compound & symmetry & method & remark & result \\
\hline
B2 LuCd & - & LDA & - & unit cell volume 44.82 Å³; number of formula units Z 1; volume per atom 22.41 Å³ \\
ordered ZnSe0.5Te0.5 & P3m1, #156 & Stillinger-Weber (force field) & - & unit cell volume (4 atoms) 102.5 Å³ \\
Al4NPAs2 & P-42m, #111 & MS2 & - & unit cell volume 147.0 Å³; number of atoms in the cell 8; volume per atom 18.38 Å³ \\
Nb2Co2GaBi & I-42d, #122 & HSE06 & - & unit cell volume (Z = 4) 398.4 Å³ \\
GGG (gadolinium gallium garnet) & - & vdW-DF3-opt2 & - & unit cell volume (160 atoms) 1917 Å³ \\
Mg3Mn2HgS6 & P3m1, #156 & r2SCAN+rVV10 & not the ground state & unit cell volume 273.9 Å³; number of formula units Z 1; volume per atom 22.82 Å³ \\
Ac4GeTe3 & Cmmm, #65 & r²SCAN & - & unit cell volume 598.2 Å³; number of formula units Z 2 \\
gillespite I (BaFeSi4O10) & - & PBEsol & - & unit cell volume 915.2 Å³; number of atoms in the cell 64 \\